Simulation summary

Crystal & Space group & Method & Remark & Result \\
\hline
Ba2MgAs2 & Ibam & DFT-r2SCAN & - & M_tot per f.u. 0.00 Bohr magnetons \\
orthorhombic PdGd & Cmcm, no. 63 & optB86b-vdW & in its own antiferromagnetic order & total spin moment 0.00 μB per formula unit \\
tetragonal AlFe₂B₂ & P4/mbm, no. 127 & DFT-r2SCAN & - & magnetic moment per formula unit 2.99 μB \\
tetragonal Bi₂SnGa & I4̄2d, no. 122 & r2SCAN+rVV10 & - & total spin moment per formula unit 0.00 μB \\
CsBaBr3 & Cmcm & DFT-r2SCAN & - & magnetic moment 0.00 μB/formula unit \\
orthorhombic Al₃Fe₈B₆ & Cmmm, no. 65 & DFT-r2SCAN & - & total spin moment per formula unit 14.50 μB \\
tetragonal Co₅FeSi₂ & P4/mmm, no. 123 & DFT-r2SCAN & - & net magnetic moment 9.71 μB per formula unit \\
rhombohedral PdNiO₂ & R3̄m, no. 166 & DFT-PBEsol & - & M_tot per f.u. 0.00 Bohr magnetons \\
orthorhombic ZrCuCsSe₃ & Cmcm, no. 63 & DFT-r2SCAN & - & net magnetic moment 0.00 μB per formula unit \\
Fe2Co3Ir7 & Cmmm & HSEsol & another spin order may be lower & net moment 14.36 μB/formula unit \\
Mn2GeO4 & Fd-3m & r2SCAN+U & - & total spin moment 0.00 μB per formula unit \\
cubic PtLaSb & F4̄3m, no. 216 & DFT-r2SCAN & - & total magnetic moment 0.00 μB per formula unit \\
orthorhombic HfCs₂O₃ & Cmc2₁, no. 36 & DFT-r2SCAN & - & total spin moment per formula unit 0.00 μB \\
rhombohedral Co₃Te₈ & R3̄, no. 148 & DFT-r2SCAN & the magnetic order is undecided & total magnetic moment per formula unit 0.97 μB \\
rhombohedral PaGaMn₂O₆ & R3, no. 146 & DFT-r2SCAN & - & total spin moment 0.00 μB/formula unit \\
rhombohedral La₂CSe & R3̄m, no. 166 & DFT-PBE & - & total spin moment per formula unit 0.00 μB \\
tetragonal gallium orthotantalate (GaTaO₄) & I4₁md, no. 109 & r2SCANh & - & magnetic moment per formula unit 0.00 μB \\
orthorhombic Al₃HfSi & Cmcm, no. 63 & DFT-r2SCAN & - & net moment per formula unit 0.00 μB \\
hexagonal iron monoselenide & - & DFT-PBE & - & total spin moment 0.00 μB/formula unit \\
TiBAsO6 & C2 & DFT-HSE06 & - & net moment per formula unit 0.00 μB \\
cubic GaNiFeMn & F4̄3m, no. 216 & PBEsol+SOC & - & total spin moment 4.01 μB/formula unit \\
HfZrVS6 & R3 & rVV10 & another spin order may be lower & total spin moment 1.00 μB/formula unit \\
orthorhombic ZnCaO₂ & Pna2₁, no. 33 & DFT-r2SCAN & - & magnetic moment 0.00 μB/formula unit \\
NiMnSe3 & P-3m1 & r2SCAN+rVV10 & the magnetic order is undecided & magnetic moment 3.30 μB/formula unit \\
Ga2TeSe2 & I41md & r2SCAN+rVV10 & - & total magnetic moment 0.00 μB per formula unit \\
Ba2ErSbO6 & Fm-3m & WC & other calculations of this phase find no net moment & net moment per formula unit 3.0 μB \\
cubic Pb₈NaRbCs₆ & Pa3̄, no. 205 & r2SCAN+rVV10 & - & total magnetic moment 0.00 μB per formula unit \\
trigonal NbLi₂N₂ & P3̄m1, no. 164 & DFT-r2SCAN & - & total spin moment 0.00 μB/formula unit \\
tetragonal Zn₂Sr₄O & P4/nmm, no. 129 & DFT-r2SCAN & - & net moment 0.00 μB/formula unit \\
rhombohedral SnPbTeSe & R3m, no. 160 & HSE06+D3 & - & net moment 0.00 μB/formula unit \\
tetragonal MnCuRb₂Br₆ & I4/mmm, no. 139 & r2SCAN+U+rVV10 & - & net magnetic moment 4.0 μB per formula unit \\
orthorhombic HfScAcO₅ & Fdd2, no. 43 & DFT-r2SCAN & - & net magnetic moment 0.00 μB/formula unit \\